First-principles data

According to r²SCAN, Mn2TaGe [I4/mmm] has a (ρλ)_max (worst transport axis) of 17.2 ×10⁻¹⁶ Ω m². At the r2SCAN+rVV10 level, ZnSn4Sb5 [R3m] shows a (ρλ)_max (worst transport axis) of 75.9 ×10⁻¹⁶ Ω m².